{"compound": "Na2CdBr4", "space_group": "Pbam", "method": "r2SCAN+rVV10", "conventional cell volume [Å³]": 380.8, "number of formula units Z": 2, "volume per atom [Å³]": 27.20}
{"compound": "Al4Pt2GaGe", "space_group": "P-6m2", "method": "PBEsol", "conventional cell volume [Å³]": 130.9, "number of atoms in the cell": 8}
{"compound": "CoMnTeO6", "space_group": "P42nm, No. 102", "method": "r2SCAN+U", "conventional cell volume [Å³]": 187.4, "number of formula units Z": 2}
{"compound": "LiLa(CN2)2", "space_group": "P21/m, No. 11", "method": "r2SCAN", "conventional cell volume (16 atoms) [Å³]": 204.5}
{"compound": "InGa5P4As2", "space_group": "Cm, No. 8", "method": "r2SCAN", "conventional cell volume [Å³]": 526.8, "number of formula units Z": 2}
{"compound": "CaMg2Cu4", "space_group": "I4/mmm", "method": "PET-OMat-S (machine-learned potential)", "conventional cell volume [Å³]": 240.6, "number of atoms in the cell": 14}
{"compound": "CrMnSe4", "space_group": "C2/m, No. 12", "method": "rev-vdW-DF2", "conventional cell volume (Z = 2) [Å³]": 239.5, "volume per atom [Å³]": 19.96}
{"compound": "Na2PtO2", "space_group": "Immm", "method": "r2SCAN", "conventional cell volume [Å³]": 134.6, "number of atoms in the cell": 10}
{"compound": "GaAl2As3", "space_group": "Imm2, No. 44", "method": "PET-OMAD-S (machine-learned potential)", "conventional cell volume (12 atoms) [Å³]": 274.3}
{"compound": "V2FeNiSb8", "space_group": "P2/m, No. 10", "method": "PBE", "conventional cell volume (12 atoms) [Å³]": 266.4, "volume per atom [Å³]": 22.20}
{"compound": "BeAlB2", "space_group": "Cmcm", "method": "r2SCAN+rVV10", "conventional cell volume [Å³]": 132.3, "number of formula units Z": 4}
{"compound": "W3Zn3O8", "space_group": "R-3m, No. 166", "method": "PBEsol", "conventional cell volume (hexagonal axes) [Å³]": 454.4, "number of formula units Z": 3}